triclinic C16H28Cl2N4PdS2 (P-1, No. 2) by r²SCAN+rVV10 → electric field gradient V_zz at S -25.6 ×10²¹ V/m², EFG asymmetry parameter η at the S site 0.64, magnitude of C_Q(S) 43.0 MHz, highest S NQR frequency 22.9 MHz, electric field gradient V_zz at Cl 18.1 ×10²¹ V/m², EFG asymmetry parameter η at the Cl site 0.17